Computed values

Ba2BiCl [R-3m, rhombohedral] was studied in r2SCAN+rVV10, where its conventional cell volume (hexagonal axes) equals 474.4 Å³ and its number of atoms in the cell equals 12.

Within r2SCAN, ZrIn4 [Cmcm, orthorhombic] is found to have a conventional cell volume of 459.2 Å³ and a number of atoms in the cell of 20.